DFT results

When PbMnO$_3$ (lead manganite) (No. 146) is calculated with r²SCAN+U, the total spin moment is 3.0 μB/formula unit.

We ran HSE06+D3 on In11IrSi12Se36 (P321) and found that its magnetic moment is 0.00 μB per formula unit.

We ran r²SCAN on ZrSnO$_4$ (No. 65) and found that its net moment per formula unit is 0.00 μB.

When BiCoTeO6 (P-31c) is calculated with r²SCAN+U, the net moment is 0.00 μB/formula unit.

We ran r²SCAN on La$_3$Os$_4$Ge$_{16}$ (No. 139) and found that its net magnetic moment is 0.00 μB per formula unit.

When GaSiTe$_2$ (No. 156) is calculated with r²SCAN+D4, the total spin moment is 0.00 μB/formula unit.

We ran r²SCAN on Ag$_2$RuNbO$_6$ (No. 148) and found that its net magnetic moment is 0.00 μB per formula unit.

We ran r²SCAN on Fe$_3$Co$_2$Pd (No. 164) (remark: another spin order may be lower) and found that its net magnetic moment is 13.21 μB/formula unit.